First-principles data

Calculations on Cu4La3Si4 [Immm] with DFT (r2SCAN) yield a lanthanum 5d density of states at the Fermi energy per eV per lanthanum atom of 0.43, a lanthanum 4f density of states at the Fermi energy per eV per lanthanum atom of 0.046, a copper 3d density of states at the Fermi energy per eV per copper atom of 0.12 and a silicon 3p density of states at the Fermi energy per eV per silicon atom of 0.26. Calculations on Ti4Mn3Ru [P4/mmm] with DFT (r2SCAN) yield an atomic volume of 14.0 Å^3/atom. Calculations on 2H-molybdenum ditelluride with r2SCAN+rVV10 yield an a-axis CTE at 300 K of 7.6 10⁻⁶/K, an αb (300 K) of 7.6 10⁻⁶/K and a coefficient of thermal expansion (CTE) in the c direction at 300 K of 10.3 10⁻⁶/K. Calculations on AgLi2S2Se2Ta [Fmm2] with DFT (r2SCAN) yield an electron effective mass m* of 0.55 m₀.